First-principles data

crystal & symmetry & method & unit-cell volume (14 atoms) [Å³] \\
\hline
Ti3Pt4 & I4/mmm & r²SCAN+rVV10 & 220.4 \\